CrFO4S in I-4, #82 by r2SCAN+U -> highest magnetic moment on any atom 2.42 μB, magnetisation μ_0M 0.00 T, energy by which FM order is favored over the best competing order -15 meV per magnetic atom
Bi2CuMnO6 in P21/c, #14 by r²SCAN -> highest magnetic moment on any atom 2.50 μB, magnetisation μ_0M 0.20 T, absolute spin polarisation at the Fermi level 100 %